DFT results

At the r2SCAN+rVV10 level, CaAlC2 in C2/m, no. 12 shows a volume of the conventional unit cell of 247.4 Å³ and a number of formula units Z of 4.
According to PBE+U, Ti2N2O in Cmc21, no. 36 has a volume of the conventional unit cell (20 atoms) of 338.0 Å³.
At the r²SCAN level, MnRh4In3 in Im-3m, no. 229 shows a volume of the conventional unit cell (16 atoms) of 254.1 Å³.
At the LDA level, NiGaP in F-43m, no. 216 shows a volume of the conventional unit cell (Z = 4) of 162.1 Å³.
At the SevenNet-0 (machine-learned potential) level, Sr8Ir4CoPt3 in R3m shows a volume of the conventional unit cell (hexagonal axes) of 1669 Å³ and a number of atoms in the cell of 48.
At the r2SCAN+rVV10 level, chalcopyrite magnesium germanium arsenide shows a volume of the conventional unit cell (16 atoms) of 391.3 Å³.
At the r²SCAN level, Cd3O2Cl2 in P21/c shows a volume of the conventional unit cell of 261.8 Å³ and a number of atoms in the cell of 14.
At the MACE-MPA-0 (machine-learned potential) level, CdSnO2 in P4/nmm shows a volume of the conventional unit cell (Z = 2) of 160.8 Å³ and a volume per atom of 20.10 Å³.
At the revTPSS level, SrMg4Ge3 in P4/mmm, no. 123 shows a volume of the conventional unit cell of 176.9 Å³, a number of formula units Z of 1 and a volume per atom of 22.11 Å³.
At the r²SCAN level, In5Al3P3Sb5 in Pm, no. 6 shows a volume of the conventional unit cell (16 atoms) of 466.9 Å³.
At the GGA-PBEsol level, Rb2TaBr2I4 in I4/mmm shows a volume of the conventional unit cell (Z = 2) of 667.4 Å³.
At the PET-OMat-S (machine-learned potential) level, Nb5VRhNi in Pmm2, no. 25 shows a volume of the conventional unit cell of 130.8 Å³ and a number of formula units Z of 1.
At the rev-vdW-DF2 level, Sc2Ge2Se5 in P-3m1, no. 164 shows a volume of the conventional unit cell (9 atoms) of 211.4 Å³.
At the GGA-PBEsol level, VNiGa in P63/mmc, no. 194 shows a volume of the conventional unit cell of 74.04 Å³ and a number of atoms in the cell of 6.
According to r²SCAN, In2AlP3 in Imm2, no. 44 has a volume of the conventional unit cell of 285.4 Å³ and a number of atoms in the cell of 12.
At the r²SCAN level, Zr2Co in Fd-3m, no. 227 shows a volume of the conventional unit cell of 1788 Å³ and a number of formula units Z of 32.
At the rVV10 level, Mo2W2Se7S in Cm shows a volume of the conventional unit cell (24 atoms) of 504.3 Å³.
According to r2SCAN+rVV10, NiIrCl6 in C2, no. 5 has a volume of the conventional unit cell of 345.1 Å³ and a number of formula units Z of 2.
According to GGA-PBEsol, InGa3S4Te2 in P1, no. 1 has a volume of the conventional unit cell of 261.2 Å³ and a number of formula units Z of 1.
According to r²SCAN, sulvanite-type copper tantalum telluride has a volume of the conventional unit cell of 212.5 Å³ and a number of formula units Z of 1.
At the r²SCAN level, In4PAsN2 in P-42m shows a volume of the conventional unit cell of 166.3 Å³, a number of formula units Z of 1 and a volume per atom of 20.79 Å³.
At the HSE06 level, Hf2WGa3 in R-3m, no. 166 shows a volume of the conventional unit cell (hexagonal axes) of 308.8 Å³, a number of formula units Z of 3 and a volume per atom of 17.15 Å³.
At the GGA-PBEsol level, SrLaGe4 in I-4m2, no. 119 shows a volume of the conventional unit cell of 287.9 Å³ and a number of formula units Z of 2.
According to r²SCAN, Hf4Ta3N8 in R-3m has a volume of the conventional unit cell (hexagonal axes) of 520.6 Å³ and a number of formula units Z of 3.